Ga$_{12}$Gd$_4$Pt [Im-3m] by DFT-r2SCAN -> total spin moment 0.00 μB/formula unit
Sc3Al5O12 [R3] by DFT-HSE06 -> total spin moment 0.00 μB per formula unit